When Sn2PbGe5Te2Se6 (Cm) is calculated with rVV10, the unit cell volume (32 atoms) is 901.6 Å³ and the volume per atom is 28.17 Å³.
We ran SevenNet-l3i5 (machine-learned potential) on intermetallic ZrNb2Mn (P4/mmm) and found that its unit cell volume is 71.71 Å³ and its number of atoms in the cell is 4.
When Sc3Se2S (Immm) is calculated with SevenNet-0 (machine-learned potential), the unit cell volume is 236.1 Å³ and the number of atoms in the cell is 12.
When intermetallic ScMgRu4Ga2 (P4/mmm) is calculated with r²SCAN, the cell volume is 115.8 Å³, the number of formula units Z is 1 and the volume per atom is 14.48 Å³.